{"formula": "La3RhBi", "sg": "Cmcm", "xc": "r2SCAN+rVV10", "lanthanum 5d density of states at the Fermi energy per eV per lanthanum atom": 0.99, "lanthanum 4f density of states at the Fermi energy per eV per lanthanum atom": 0.097, "rhodium 4d density of states at the Fermi energy per eV per rhodium atom": 0.20, "bismuth 6s density of states at the Fermi energy per eV per bismuth atom": 0.021, "bismuth 6p density of states at the Fermi energy per eV per bismuth atom": 0.24}
{"formula": "Mn₂CoIn", "sg": "Imm2", "xc": "r2SCAN meta-GGA", "manganese 3d density of states at the Fermi energy per eV per manganese atom": 0.31, "cobalt 3d density of states at the Fermi energy per eV per cobalt atom": 0.29, "indium 5s density of states at the Fermi energy per eV per indium atom": 0.023, "indium 5p density of states at the Fermi energy per eV per indium atom": 0.20}
{"formula": "Ag₂AuGa", "sg": "Pnma", "xc": "r2SCAN meta-GGA", "silver 4d density of states at the Fermi energy per eV per silver atom": 0.039, "gold 5d density of states at the Fermi energy per eV per gold atom": 0.059, "gallium 4s density of states at the Fermi energy per eV per gallium atom": 0.077, "gallium 4p density of states at the Fermi energy per eV per gallium atom": 0.39}
{"formula": "Sr₃Ag₂Al₇", "sg": "R3̄m", "xc": "r2SCAN meta-GGA", "strontium 4d density of states at the Fermi energy per eV per strontium atom": 0.47, "silver 4d density of states at the Fermi energy per eV per silver atom": 0.050, "aluminum 3p density of states at the Fermi energy per eV per aluminum atom": 0.37}
{"formula": "AgPtTe₄", "sg": "P2/m", "xc": "r2SCAN+rVV10", "silver 4d density of states at the Fermi energy per eV per silver atom": 0.16, "platinum 5d density of states at the Fermi energy per eV per platinum atom": 0.23, "tellurium 5s density of states at the Fermi energy per eV per tellurium atom": 0.019, "tellurium 5p density of states at the Fermi energy per eV per tellurium atom": 0.47}
{"formula": "NbRhSb", "sg": "F4̄3m", "xc": "r2SCAN meta-GGA", "niobium 4d density of states at the Fermi energy per eV per niobium atom": 1.26, "rhodium 4d density of states at the Fermi energy per eV per rhodium atom": 0.44, "antimony 5s density of states at the Fermi energy per eV per antimony atom": 0.019, "antimony 5p density of states at the Fermi energy per eV per antimony atom": 0.13}
{"formula": "Zr₂CuZn₆", "sg": "P3̄m1", "xc": "r2SCAN meta-GGA", "zirconium 4d density of states at the Fermi energy per eV per zirconium atom": 1.20, "copper 3d density of states at the Fermi energy per eV per copper atom": 0.15, "zinc 3d density of states at the Fermi energy per eV per zinc atom": 0.012}
{"formula": "CaAgAu", "sg": "Pnma", "xc": "r2SCAN meta-GGA", "calcium 3d density of states at the Fermi energy per eV per calcium atom": 0.32, "silver 4d density of states at the Fermi energy per eV per silver atom": 0.029, "gold 5d density of states at the Fermi energy per eV per gold atom": 0.037}
{"formula": "Mn2NiP", "sg": "I-4", "xc": "r2SCAN meta-GGA", "manganese 3d density of states at the Fermi energy per eV per manganese atom": 0.40, "nickel 3d density of states at the Fermi energy per eV per nickel atom": 0.33, "phosphorus 3p density of states at the Fermi energy per eV per phosphorus atom": 0.18}
{"formula": "Ti₄NiAu", "sg": "P4/mmm", "xc": "r2SCAN meta-GGA", "titanium 3d density of states at the Fermi energy per eV per titanium atom": 0.61, "nickel 3d density of states at the Fermi energy per eV per nickel atom": 0.41, "gold 5d density of states at the Fermi energy per eV per gold atom": 0.089}
{"formula": "Mg₁₆ZnAl₁₂", "sg": "Cm", "xc": "r2SCAN meta-GGA", "zinc 3d density of states at the Fermi energy per eV per zinc atom": 0.008, "aluminum 3p density of states at the Fermi energy per eV per aluminum atom": 0.29}
{"formula": "Mg4AgIn7", "sg": "C2/m", "xc": "r2SCAN meta-GGA", "silver 4d density of states at the Fermi energy per eV per silver atom": 0.053, "indium 5s density of states at the Fermi energy per eV per indium atom": 0.13, "indium 5p density of states at the Fermi energy per eV per indium atom": 0.36}
{"formula": "Sr₃Mg₃Al₈", "sg": "Immm", "xc": "r2SCAN meta-GGA", "strontium 4d density of states at the Fermi energy per eV per strontium atom": 0.34, "aluminum 3p density of states at the Fermi energy per eV per aluminum atom": 0.25}
{"formula": "MgIr", "sg": "Cmmm", "xc": "r2SCAN meta-GGA", "iridium 5d density of states at the Fermi energy per eV per iridium atom": 0.37}
{"formula": "Y₃Zr₂NbN₆", "sg": "C2/m", "xc": "r2SCAN meta-GGA", "yttrium 4d density of states at the Fermi energy per eV per yttrium atom": 0.23, "zirconium 4d density of states at the Fermi energy per eV per zirconium atom": 0.37, "niobium 4d density of states at the Fermi energy per eV per niobium atom": 1.60, "nitrogen 2p density of states at the Fermi energy per eV per nitrogen atom": 0.12}
{"formula": "Y4CPSe2", "sg": "P2/m", "xc": "r2SCAN meta-GGA", "yttrium 4d density of states at the Fermi energy per eV per yttrium atom": 0.38, "carbon 2p density of states at the Fermi energy per eV per carbon atom": 0.071, "phosphorus 3p density of states at the Fermi energy per eV per phosphorus atom": 0.054, "selenium 4p density of states at the Fermi energy per eV per selenium atom": 0.056}
{"formula": "BaCuZn₄", "sg": "C2/m", "xc": "r2SCAN meta-GGA", "barium 5d density of states at the Fermi energy per eV per barium atom": 0.92, "copper 3d density of states at the Fermi energy per eV per copper atom": 0.081, "zinc 3d density of states at the Fermi energy per eV per zinc atom": 0.007}
{"formula": "Sc2MgCo5B2", "sg": "P4/mbm", "xc": "r2SCAN meta-GGA", "scandium 3d density of states at the Fermi energy per eV per scandium atom": 0.42, "cobalt 3d density of states at the Fermi energy per eV per cobalt atom": 0.45, "boron 2p density of states at the Fermi energy per eV per boron atom": 0.14}
{"formula": "CaHfPd₆", "sg": "P4/mmm", "xc": "r2SCAN meta-GGA", "calcium 3d density of states at the Fermi energy per eV per calcium atom": 0.20, "hafnium 5d density of states at the Fermi energy per eV per hafnium atom": 0.37, "palladium 4d density of states at the Fermi energy per eV per palladium atom": 0.30}
{"formula": "Hf₂Fe₁₂P₇", "sg": "P6̄", "xc": "r2SCAN meta-GGA", "hafnium 5d density of states at the Fermi energy per eV per hafnium atom": 0.13, "iron 3d density of states at the Fermi energy per eV per iron atom": 0.39, "phosphorus 3p density of states at the Fermi energy per eV per phosphorus atom": 0.031}
{"formula": "Sc₃CoAs₂", "sg": "Pnma", "xc": "r2SCAN meta-GGA", "scandium 3d density of states at the Fermi energy per eV per scandium atom": 0.43, "cobalt 3d density of states at the Fermi energy per eV per cobalt atom": 0.33, "arsenic 4s density of states at the Fermi energy per eV per arsenic atom": 0.003, "arsenic 4p density of states at the Fermi energy per eV per arsenic atom": 0.048}
{"formula": "SrNi₂Rh", "sg": "Pmmn", "xc": "r2SCAN meta-GGA", "strontium 4d density of states at the Fermi energy per eV per strontium atom": 0.16, "nickel 3d density of states at the Fermi energy per eV per nickel atom": 1.08, "rhodium 4d density of states at the Fermi energy per eV per rhodium atom": 1.29}
{"formula": "Sc₄SbAsTe₂", "sg": "P2/m", "xc": "r2SCAN meta-GGA", "scandium 3d density of states at the Fermi energy per eV per scandium atom": 0.90, "antimony 5s density of states at the Fermi energy per eV per antimony atom": 0.004, "antimony 5p density of states at the Fermi energy per eV per antimony atom": 0.070, "arsenic 4s density of states at the Fermi energy per eV per arsenic atom": 0.006, "arsenic 4p density of states at the Fermi energy per eV per arsenic atom": 0.049, "tellurium 5s density of states at the Fermi energy per eV per tellurium atom": 0.004}
{"formula": "Zr3TaZn8", "sg": "R3m", "xc": "r2SCAN meta-GGA", "zirconium 4d density of states at the Fermi energy per eV per zirconium atom": 0.70, "tantalum 5d density of states at the Fermi energy per eV per tantalum atom": 1.07, "zinc 3d density of states at the Fermi energy per eV per zinc atom": 0.012}
{"formula": "MoOF₂", "sg": "Immm", "xc": "r2SCAN+U+rVV10", "molybdenum 4d density of states at the Fermi energy per eV per molybdenum atom": 0.21, "oxygen 2p density of states at the Fermi energy per eV per oxygen atom": 0.17, "fluorine 2p density of states at the Fermi energy per eV per fluorine atom": 0.008}
{"formula": "YMnSi", "sg": "P4/nmm", "xc": "r2SCAN meta-GGA", "yttrium 4d density of states at the Fermi energy per eV per yttrium atom": 0.45, "manganese 3d density of states at the Fermi energy per eV per manganese atom": 0.48, "silicon 3p density of states at the Fermi energy per eV per silicon atom": 0.095}
{"formula": "CaSc₂Zn₆", "sg": "P6/mmm", "xc": "r2SCAN meta-GGA", "calcium 3d density of states at the Fermi energy per eV per calcium atom": 0.54, "scandium 3d density of states at the Fermi energy per eV per scandium atom": 1.14, "zinc 3d density of states at the Fermi energy per eV per zinc atom": 0.010}
{"formula": "Sc₅GaSn₃", "sg": "P6₃/mcm", "xc": "r2SCAN meta-GGA", "scandium 3d density of states at the Fermi energy per eV per scandium atom": 1.23, "gallium 4s density of states at the Fermi energy per eV per gallium atom": 0.019, "gallium 4p density of states at the Fermi energy per eV per gallium atom": 0.75, "tin 5s density of states at the Fermi energy per eV per tin atom": 0.016, "tin 5p density of states at the Fermi energy per eV per tin atom": 0.30}
{"formula": "V₁₇Mn₃Si₁₂", "sg": "Amm2", "xc": "r2SCAN meta-GGA", "vanadium 3d density of states at the Fermi energy per eV per vanadium atom": 0.83, "manganese 3d density of states at the Fermi energy per eV per manganese atom": 0.45, "silicon 3p density of states at the Fermi energy per eV per silicon atom": 0.073}
{"formula": "NiPd₃Sb₂", "sg": "Ibam", "xc": "r2SCAN meta-GGA", "nickel 3d density of states at the Fermi energy per eV per nickel atom": 0.91, "palladium 4d density of states at the Fermi energy per eV per palladium atom": 0.40, "antimony 5s density of states at the Fermi energy per eV per antimony atom": 0.081, "antimony 5p density of states at the Fermi energy per eV per antimony atom": 0.66}
{"formula": "TiVPt14", "sg": "P4/mmm", "xc": "r2SCAN meta-GGA", "titanium 3d density of states at the Fermi energy per eV per titanium atom": 0.55, "vanadium 3d density of states at the Fermi energy per eV per vanadium atom": 1.55, "platinum 5d density of states at the Fermi energy per eV per platinum atom": 0.97}
{"formula": "SrHfZrIr₂", "sg": "I4̄m2", "xc": "r2SCAN meta-GGA", "strontium 4d density of states at the Fermi energy per eV per strontium atom": 0.53, "hafnium 5d density of states at the Fermi energy per eV per hafnium atom": 0.97, "zirconium 4d density of states at the Fermi energy per eV per zirconium atom": 1.10, "iridium 5d density of states at the Fermi energy per eV per iridium atom": 0.21}